GAM predicts that CuAgC8P6 in Cm (remark: doubtful: it includes the strain energy of another functional's geometry) has a formation enthalpy of 0.85 eV/atom.
DFT-r2SCAN predicts that YSc2SnN in P4/mmm has a formation enthalpy of -1.23 eV/atom.
DFT-r2SCAN gives CoSbTe in Pmn21 a formation enthalpy of -0.18 eV/atom.
r2SCAN+rVV10 predicts that Ag13Ga2 in P-1 has a formation enthalpy of 0.00 eV/atom.
r2SCAN+rVV10 gives Cs2Rb3NpS6 in C2/m a formation enthalpy of -1.30 eV/atom.
optB86b-vdW gives BaTiAs2O8 in P-3 a formation enthalpy of -2.22 eV/atom.
DFT-r2SCAN predicts that Cs2Na2CeO4 in C2/m has a formation enthalpy of -2.11 eV/atom.
DFT-PBEsol gives KNaZnTe2 in I-4m2 a formation enthalpy of -0.67 eV/atom.
DFT-r2SCAN gives Ba3ScNp2O9 in Cm a formation enthalpy of -3.44 eV/atom.
DFT-HSE06 predicts that NaRbK2OI2 in I4mm has a formation enthalpy of -1.38 eV/atom.
DFT-PBEsol predicts that CrPt3As2 in Ibam (remark: not the ground state) has a formation enthalpy of -0.07 eV/atom.
r2SCAN+rVV10 predicts that Y8ZnTe4Se3 in R-3m has a formation enthalpy of -1.63 eV/atom.